hexagonal ordered Ge0.75Si0.25 (space group #186)
functional: SevenNet-l3i5 (machine-learned potential)
conventional cell volume: 182.7 Å³
number of atoms in the cell: 8
volume per atom: 22.84 Å³

V2Mo4Co7 (space group R-3m)
functional: GGA-PBE
conventional cell volume (hexagonal axes): 485.2 Å³
number of atoms in the cell: 39

RaPuO4 (space group Pbcm)
functional: r2SCAN+U
unit cell volume (Z = 4): 397.7 Å³

3R-tungsten disulfide
functional: rev-vdW-DF2
unit-cell volume (hexagonal axes): 161.6 Å³
number of formula units Z: 3

cubic intermetallic Cr3Au (space group #223)
functional: BEEF-vdW
unit cell volume: 105.8 Å³
number of atoms in the cell: 8

cubic intermetallic Y2NiZn (space group #225)
functional: r²SCAN
unit-cell volume: 332.6 Å³
number of atoms in the cell: 16

LaTaSiO6 (space group P312)
functional: r²SCAN
unit-cell volume (Z = 1): 113.6 Å³

trigonal lithium tin phosphide LiSnP (space group #156)
functional: DFT-LDA
unit-cell volume: 63.29 Å³
number of formula units Z: 1

cubic intermetallic Ra3Sr (space group #221)
functional: r²SCAN
volume of the unit cell (Z = 1): 281.2 Å³
volume per atom: 70.31 Å³

monoclinic AgCrO2 (silver chromite) (space group #12)
functional: GGA-PBEsol
cell volume V: 92.08 Å³
number of atoms in the cell: 8

rhombohedral NbTe2 (niobium ditelluride) (space group #160)
functional: r2SCAN+D3(BJ)
conventional cell volume (hexagonal axes, 9 atoms): 241.9 Å³
volume per atom: 26.88 Å³

tetragonal intermetallic Gd2Au3In5 (space group #115)
functional: PBE+U
unit cell volume (Z = 1): 248.8 Å³

triclinic bismuth rhenium oxide BiReO5 (space group #2)
functional: rev-vdW-DF2
unit cell volume (14 atoms): 230.7 Å³

V2Al3 (space group C2/m)
functional: GGA-PBEsol
unit cell volume (Z = 2): 143.2 Å³

CoPdSi2 (space group P4mm)
functional: HSE
unit cell volume (Z = 1): 49.70 Å³

InWN3 (space group R-3m)
functional: r²SCAN
volume of the conventional unit cell (hexagonal axes, Z = 18): 1649 Å³
volume per atom: 18.32 Å³

orthorhombic intermetallic TaVAl (space group #74)
functional: GGA-PBEsol
volume of the conventional unit cell: 181.5 Å³
number of formula units Z: 4

rhombohedral GaAgSTe (space group #160)
functional: rev-vdW-DF2
conventional cell volume (hexagonal axes): 289.1 Å³
number of atoms in the cell: 12

orthorhombic HgSrPBr (space group #25)
functional: r²SCAN
unit cell volume: 123.5 Å³
number of formula units Z: 1

tetragonal intermetallic TaWMo3 (space group #107)
functional: MS1
volume of the unit cell (Z = 2): 159.5 Å³
volume per atom: 15.95 Å³

half-Heusler hafnium nickel tin
functional: r²SCAN
cell volume V: 223.6 Å³
number of atoms in the cell: 12

cubic SrBa2SeO6 (space group #225)
functional: PET-OMAD-S (machine-learned potential)
unit-cell volume (Z = 4): 580.4 Å³

In2Ga2SSe3 (space group P3m1)
functional: PET-OMAD-S+D3(BJ) (machine-learned potential)
conventional cell volume: 195.5 Å³
number of formula units Z: 1

hexagonal ordered Hf0.5Ti0.5Pd2Al (space group #187)
functional: r2SCAN+D3(BJ)
unit cell volume: 128.4 Å³
number of atoms in the cell: 8
volume per atom: 16.05 Å³